Computed values

TaNb2Se5 (Cc, monoclinic) / r²SCAN+rVV10 / ρ: 7.70 g/cc / energy relative to the most stable decomposition products: 14 meV atom⁻¹ / cohesive energy per atom: 5.42 eV atom⁻¹ / DOS(EF): 0.07 per eV per atom
Mg2Al2TeSe4 (P-3m1) / rev-vdW-DF2 / ρ: 4.07 g/cc / energy relative to the most stable decomposition products: 50 meV atom⁻¹ / DOS(EF): 0.04 per eV per atom
BaPO3F (Pnma) / r2SCAN / ρ: 4.32 g/cc / energy relative to the most stable decomposition products: -17 meV atom⁻¹ / cohesive energy per atom: 5.57 eV atom⁻¹
RhSbS (P2_13, cubic) / r²SCAN+rVV10 / ρ: 7.71 g/cc / energy relative to the most stable decomposition products: -135 meV atom⁻¹ / cohesive energy per atom: 4.59 eV atom⁻¹ [observed: density = 7.79 g/cm³ (pyrite type, 298 K, ordered, X-ray density)]
Pd3Se4 (R-3m, rhombohedral) / optB86b-vdW / ρ: 7.72 g/cc / energy relative to the most stable decomposition products: 38 meV atom⁻¹ / DOS(EF): 0.38 per eV per atom
AlVO4 (C222_1, orthorhombic) / r2SCAN / ρ: 1.89 g/cc
orthorhombic BeSiN2 / r2SCAN / ρ: 3.24 g/cc / energy relative to the most stable decomposition products: -143 meV atom⁻¹ / cohesive energy per atom: 5.91 eV atom⁻¹ [observed: density = 3.24 g/cm³ (298 K, X-ray)]
BaAu2Ge (I-42d, tetragonal) / r²SCAN+rVV10 / ρ: 9.09 g/cc / energy relative to the most stable decomposition products: 263 meV atom⁻¹ / cohesive energy per atom: 3.85 eV atom⁻¹ / DOS(EF): 0.16 per eV per atom
CsNbN2 (I-42d, tetragonal) / r2SCAN / ρ: 4.97 g/cc / energy relative to the most stable decomposition products: -236 meV atom⁻¹ / cohesive energy per atom: 5.19 eV atom⁻¹
CrMn4C2 (C2/c, monoclinic) / r2SCAN / ρ: 6.75 g/cc / energy relative to the most stable decomposition products: 56 meV atom⁻¹ / cohesive energy per atom: 4.53 eV atom⁻¹ / DOS(EF): 0.46 per eV per atom
Pd5PbSb (I4/mmm, tetragonal) / LDA / ρ: 12.42 g/cc / DOS(EF): 0.42 per eV per atom
SrY3Te4 (I4/mmm, tetragonal) / r²SCAN+rVV10 / ρ: 5.88 g/cc / energy relative to the most stable decomposition products: 70 meV atom⁻¹ / cohesive energy per atom: 4.73 eV atom⁻¹ / DOS(EF): 0.48 per eV per atom
YCrMoN4 (Imm2, orthorhombic) / r2SCAN / ρ: 5.98 g/cc / energy relative to the most stable decomposition products: 116 meV atom⁻¹ / cohesive energy per atom: 5.55 eV atom⁻¹ / DOS(EF): 0.08 per eV per atom
MoBe2 (Fd-3m, cubic) / r2SCAN / ρ: 6.09 g/cc / energy relative to the most stable decomposition products: -107 meV atom⁻¹ / cohesive energy per atom: 4.74 eV atom⁻¹ / DOS(EF): 0.16 per eV per atom [observed: MoBe2 (P63/mmc): density = 6.058 g/cm³ (X-ray density)]
Pd2InAs (P2_1/c, monoclinic) / r2SCAN / ρ: 9.35 g/cc / energy relative to the most stable decomposition products: 15 meV atom⁻¹ / cohesive energy per atom: 3.85 eV atom⁻¹ / DOS(EF): 0.25 per eV per atom
NdAlGe (I4_1md, tetragonal) / r2SCAN / ρ: 6.06 g/cc / energy relative to the most stable decomposition products: -62 meV atom⁻¹ / DOS(EF): 0.06 per eV per atom
Hf5MnZn4 (P4/mmm) / r2SCAN / ρ: 11.63 g/cc / energy relative to the most stable decomposition products: 19 meV atom⁻¹ / cohesive energy per atom: 4.31 eV atom⁻¹ / DOS(EF): 0.32 per eV per atom
RhZrTe4 (P2/m) / r²SCAN+rVV10 / ρ: 6.94 g/cc / energy relative to the most stable decomposition products: 44 meV atom⁻¹ / cohesive energy per atom: 4.36 eV atom⁻¹ / DOS(EF): 0.31 per eV per atom
Ca2NiTiO6 (R-3, rhombohedral) / r²SCAN+U / ρ: 4.47 g/cc
amorphous Ta44Al36Hf20 oxide / r²SCAN+rVV10 (remark: a learned potential made the glass) / mass density: 6.707 g/cc / modulus of elasticity in tension: 102.917 GPa / mean cationic coordination number ⟨CN⟩: 5.359 / mean bond length: 1.944 Å / energy of formation ΔEf: -3.198 eV atom⁻¹
alpha-MoSi2 (I4/mmm, tetragonal) / r2SCAN / ρ: 6.30 g/cc / energy relative to the most stable decomposition products: -147 meV atom⁻¹ / cohesive energy per atom: 5.45 eV atom⁻¹ / DOS(EF): 0.07 per eV per atom [observed: density = 6.24 g/cm³ (tetragonal, theoretical density)]
Al4SbAs3 (P-43m, cubic) / r²SCAN+rVV10 / ρ: 3.89 g/cc / energy relative to the most stable decomposition products: 30 meV atom⁻¹ / cohesive energy per atom: 3.85 eV atom⁻¹
LiMg4AlV4O10 (C2/m, monoclinic) / r²SCAN+U / ρ: 4.36 g/cc / energy relative to the most stable decomposition products: 32 meV atom⁻¹
Cu2InGa4 (C2/m, monoclinic) / PBEsol / ρ: 7.259 g/cc / mean nearest-neighbor separation: 2.548 Å / a: 8.320 Å / b-axis length: 5.184 Å / unit-cell parameter c: 5.945 Å / cell angle beta (conventional cell): 111.7 deg